First-principles data

Formula & Space group & System & Theory & Remark & Result \\
\hline
CsErCdTe$_3$ & Cmcm & Cs$_\text{Cd}$, at the chemical potential limit most favorable to the defect & r²SCAN+rVV10 with HSE06 band edges & - & formation energy in the +1 charge state with the Fermi level at the valence band maximum 2.33 eV; formation energy in the 0 charge state with the Fermi level at the valence band maximum 2.75 eV \\
Tl$_3$BS$_3$ & P2$_1$/m & S$_\text{Tl}$, 4f site at (0.28, 0.55, 0.67), at the chemical potential limit giving the lowest defect formation energy & r²SCAN with HSE06 band edges & further charges may be stable & formation energy in the +3 charge state with the Fermi level at the valence band maximum 1.03 eV; formation energy in the +2 charge state with the Fermi level at the valence band maximum 1.18 eV; formation energy in the +1 charge state with the Fermi level at the valence band maximum 0.33 eV; formation energy in the 0 charge state with the Fermi level at the valence band maximum 1.09 eV \\